DFT results

Compound, Symmetry, Theory, Net magnetic moment [μB per formula unit]
Zr3Nb2Si3, P63/mcm, r2SCAN, 0.00